DFT results

LuGdAs$_{2}$ (R-3m) | r²SCAN | convex hull distance ΔE$_{hull}$ 4 meV atom⁻¹ | cohesive energy 5.24 eV/atom | density of states at the Fermi level 0.07 per eV per atom | Sommerfeld parameter γ from the bare DOS at E$_{F}$ 0.68 mJ/(mol K²) | calculated density 8.28 g/cm^3